| formula | space group | method | Re(ε) at 633 nm | imaginary permittivity ε″ at 633 nm |
|---|---|---|---|---|
| rhombohedral DyNi3Al9 | R32 | r²SCAN | 12 | 21 |
| monoclinic Cu6Ga2Al | C2/m | r²SCAN | -13 | 17 |